DFT results

Task: estimate the r2SCAN+U result for Sr4Ti3NbO12 (space group #229).
Answer: unit cell volume (40 atoms) 491.2 Å³

Task: estimate the r2SCAN result for Ni5PdSn2 (space group #139).
Answer: unit-cell volume (16 atoms) 211.7 Å³

Task: estimate the HSE06 result for spinel CdAl2S4 (space group #227).
Answer: unit-cell volume (Z = 8) 1090 Å³ and volume per atom 19.46 Å³

Task: estimate the r2SCAN+U+rVV10 result for InCrCl4 (space group #15).
Answer: unit cell volume 627.1 Å³, number of formula units Z 4 and volume per atom 26.13 Å³

Task: estimate the PBEsol result for HfIr2Cu (space group P4/mmm).
Answer: cell volume V (4 atoms) 58.46 Å³

Task: estimate the LDA result for AlGaTe3 (space group #11).
Answer: unit cell volume (Z = 2) 304.8 Å³

Task: estimate the PBEsol result for Ag2FeCuP2O8 (space group P-4).
Answer: unit-cell volume (14 atoms) 183.6 Å³

Task: estimate the r2SCAN result for Cr4N3 (space group I4/mmm).
Answer: conventional cell volume (14 atoms) 139.4 Å³ and volume per atom 9.959 Å³

Q: What does HSE12s give for CoAl8 (space group #139)?
A: The volume of the conventional unit cell is 268.7 Å³ and the number of formula units Z is 2.

Task: estimate the r2SCAN result for PaCr2B6 (space group #71).
Answer: unit cell volume 162.9 Å³, number of formula units Z 2 and volume per atom 9.050 Å³

Q: What does r2SCAN give for Sc4HfN4 (space group #12)?
A: The cell volume V (18 atoms) is 230.9 Å³ and the volume per atom is 12.83 Å³.

Task: estimate the r2SCAN+rVV10 result for NaCl-type CdTe.
Answer: unit cell volume 220.8 Å³ and number of formula units Z 4

Q: What does LDA give for Ga2SSe2 (space group #44)?
A: The conventional cell volume is 225.4 Å³ and the number of formula units Z is 2.

Q: What does PBE give for Hg2ZnS2Se (space group #156)?
A: The unit cell volume (Z = 1) is 154.3 Å³.

Task: estimate the r2SCAN result for huntite-type YGa3(BO3)4.
Answer: conventional cell volume (hexagonal axes) 574.8 Å³ and number of formula units Z 3

Task: estimate the PBE result for WTa2Pt (space group #123).
Answer: unit-cell volume (Z = 1) 67.69 Å³ and volume per atom 16.92 Å³

Q: What does r2SCAN+rVV10 give for NpHIBr (space group #160)?
A: The unit-cell volume (hexagonal axes, Z = 3) is 312.2 Å³.

Q: What does optB86b-vdW give for MoVIr2 (space group #123)?
A: The unit-cell volume (4 atoms) is 57.05 Å³.

Task: estimate the r2SCAN result for Hf6ZnSn2 (space group #189).
Answer: unit cell volume (9 atoms) 190.9 Å³

Task: estimate the r2SCAN+rVV10 result for C6H4Cl2MnN2 (space group #14).
Answer: volume of the unit cell (60 atoms) 858.0 Å³

Q: What does r2SCAN+rVV10 give for huttonite (ThSiO4)?
A: The unit-cell volume (Z = 4) is 295.7 Å³.

Q: What does r2SCAN+rVV10 give for C8H12N2O4 (space group #2)?
A: The volume of the unit cell (52 atoms) is 458.6 Å³.

Task: estimate the r2SCAN+U result for CoSiO3 (space group #15).
Answer: volume of the conventional unit cell 436.4 Å³ and number of atoms in the cell 40

Task: estimate the r2SCAN result for LiBeP (space group #129).
Answer: cell volume (6 atoms) 78.12 Å³

Task: estimate the r2SCAN+rVV10 result for Ba2La2Zn13 (space group #166).
Answer: unit cell volume (hexagonal axes, Z = 3) 1046 Å³

Task: estimate the r2SCAN+D4 result for As5S6Cl7 (space group #1).
Answer: conventional cell volume (Z = 1) 507.6 Å³ and volume per atom 28.20 Å³

Q: What does PBEsol give for CrB-type NbB (space group Cmcm)?
A: The volume of the unit cell is 89.77 Å³, the number of formula units Z is 4 and the volume per atom is 11.22 Å³.

Task: estimate the r2SCAN result for ScCr2Si6 (space group #21).
Answer: unit cell volume (Z = 2) 237.8 Å³

Q: What does r2SCAN give for Tb4RhIn (space group F-43m)?
A: The volume of the unit cell (Z = 16) is 2540 Å³.

Task: estimate the PET-OMAD-S (machine-learned potential) result for V2Pd (space group #65).
Answer: unit cell volume 161.9 Å³ and number of atoms in the cell 12

Q: What does PET-OMat-S (machine-learned potential) give for Ga (space group #64)?
A: The unit cell volume (8 atoms) is 162.1 Å³.

Task: estimate the r2SCAN+D3(BJ) result for Cu2CdSnO4 (space group #107).
Answer: cell volume 198.4 Å³ and number of atoms in the cell 16